Simulation summary

GeAsSe glass (atomic ratio Ge:As:Se = 38:31:31) was studied in r2SCAN+rVV10 (remark: a learned potential made the glass), where its average Z*(As) equals -0.32 e, its average Z*(Ge) equals 1.82 e and its average Z*(Se) equals -1.95 e.